Simulation summary

| compound | symmetry | case | theory | substitution energy E$_{sub}$ [eV] |
|---|---|---|---|---|
| Hg4Zn2Se3Te3 | P3m1 | Cu substituting for Zn (next to 4 Se), 1 in 6 | r2SCAN meta-GGA | 1.47 |